C24H24Cl6Sb [#2] by r2SCAN+rVV10 → states at Fermi level with spin-orbit coupling 0.04 per eV per atom
MgLa2N2I2 [#139] by r2SCAN + spin-orbit coupling → valence spin splitting 0.00 meV, valence spin splitting coefficient α 0.00 eV Å, conduction spin splitting 0.00 meV, conduction spin splitting coefficient α 0.00 eV Å
Fe2Fr3Cl9 [#194], T/K = 300 by r2SCAN+U+rVV10 → median free path (heat carriers) 29 nm, median speed (heat carriers) 1.3 km/s, median lifetime (heat carriers) 21 ps
NdPO4 [P6222], (10-10) surface, ending in 2 O over 2 O and Nd2P2, from the bulk band edges by hybrid DFT (HSE06) (remark: 4f levels left out) → surface ionization energy 8.62 eV
Zn2V4O9 [P-1] by r2SCAN+U → hole mass (along b) 0.85 m_e, hole mass (at 3° from the normal to the bc plane) 18 m_e
Sn4S5 [#87] by r2SCAN+rVV10 → states at Fermi level with spin-orbit coupling 0.37 per eV per atom
IrRhOs2SrB4 (1 0 -1) [#3] by DFT (r2SCAN) → surface energy 1.81 J/m²
NiAs-type baria, -2.4% strain applied along the [1-100] axis by PBEsol+D3(BJ)+SOC → volume 19.1 Å³ per atom
AlAu4La2Ge3 [#115] by DFT (r2SCAN) → resistivity times mean free path along worst axis 28.7 ×10⁻¹⁶ Ω m²
CdCu2 Laves phase [#194] by DFT (r2SCAN) → colour CIELAB (L*) 90, colour CIELAB (a*) 4, colour CIELAB (b*) 10, colour CIELAB (C*) 10
Pt2IrRh5 [#139] by DFT (r2SCAN) → colour CIELAB (L*) 92, colour CIELAB (a*) -1, colour CIELAB (b*) 3, colour CIELAB (C*) 3
Rh6LaGe4 [#187] by DFT (r2SCAN) → electrons per atom (filled shells, Ge 4s) 1.3, band centre from the Fermi level (filled shells, Ge 4s) -9.38 eV, electrons per atom (filled shells, Ge 4p) 2.6, band centre from the Fermi level (filled shells, Ge 4p) -4.06 eV